Calculations on AgSbTe (Pnma) with r²SCAN yield a cell volume V (12 atoms) of 400.2 Å³ and a volume per atom of 33.35 Å³. Calculations on AgAl₂Y₆ (Immm) with r²SCAN yield a cell volume V of 1004 Å³, a number of atoms in the cell of 36 and a volume per atom of 27.89 Å³. With AM05, we obtain for ordered Cd₀.₂₅Zn₀.₇₅S₀.₅Te₀.₅ (Cmm2) a cell volume V of 399.8 Å³ and a number of atoms in the cell of 16. With r2SCAN+rVV10, we obtain for ZnC2H6 (Pnnm) a cell volume V (Z = 2) of 169.9 Å³. Calculations on Ga3In2As4Sb (Cm) with PBEsol yield a cell volume V of 517.8 Å³ and a number of formula units Z of 2. Calculations on InMo₂Sn₃ (Fmm2) with r²SCAN yield a cell volume V of 502.3 Å³ and a number of atoms in the cell of 24. With r²SCAN, we obtain for IrMgNbZn (F-43m) a cell volume V of 245.0 Å³ and a number of formula units Z of 4. Calculations on Mg2ZnAl2 (P2/m) with r²SCAN yield a cell volume V of 91.29 Å³ and a number of formula units Z of 1. With PBEsol, we obtain for BaLuP₂Pd₂ (C2/m) a cell volume V (Z = 2) of 244.2 Å³. With r2SCAN+rVV10, we obtain for Cs2AgHgCl6 (I4/mmm) a cell volume V (20 atoms) of 579.6 Å³. With r2SCAN+U, we obtain for CuFeO₆Ru₂ (C2/m) a cell volume V of 880.0 Å³ and a number of formula units Z of 8. Calculations on Ga₂O₂Zn (P2₁/m) with r²SCAN yield a cell volume V (Z = 12) of 776.4 Å³ and a volume per atom of 12.94 Å³. With r²SCAN, we obtain for CuNdOTe (P4/nmm) a cell volume V (8 atoms) of 158.8 Å³ and a volume per atom of 19.85 Å³. Calculations on AlGeRe₆ (Pm-3) with HSE06 yield a cell volume V (Z = 1) of 115.6 Å³. Calculations on Ag₆Ca₃MgSc₂ (I4mm) with r²SCAN yield a cell volume V (Z = 2) of 530.3 Å³ and a volume per atom of 22.10 Å³. Calculations on Cl₄CsMn (R-3) with r2SCAN+U yield a cell volume V (hexagonal axes) of 1639 Å³ and a number of atoms in the cell of 54.